Calculated properties

Pd3SV in Cc, monoclinic; r2SCAN; mean atomic volume 14.9 Å3/atom